Crystal  Symmetry  Method  Result
selenium monosulfide  P3₂21  vdW-DF-cx  cell volume V (Z = 3) 139.1 Å³
rutile tin(IV) oxide  -  DFT-r2SCAN  cell volume V (6 atoms) 72.87 Å³
B31 nickel monosilicide  -  DFT-PBE  cell volume V 98.02 Å³; number of formula units Z 4
La3MgAlSe7  P63  r²SCAN+rVV10  cell volume V (24 atoms) 619.4 Å³